We ran r2SCAN meta-GGA on Li3BP2O8 in P-1 (at 600 K) and found that its third- to second-order force ratio F_3/F_2 in percent at classical thermal displacements is 19, its percent 4-phonon contribution to τ⁻¹ of heat-carrying phonons is 21 and its off-diagonal contribution to lattice thermal conductivity in percent is 46. We ran r2SCAN meta-GGA on CaMgGeO4 olivine (at 300 K) and found that its third- to second-order force ratio F_3/F_2 in percent at classical thermal displacements is 16, its percent 4-phonon contribution to τ⁻¹ of heat-carrying phonons is 3 and its off-diagonal contribution to lattice thermal conductivity in percent is 5.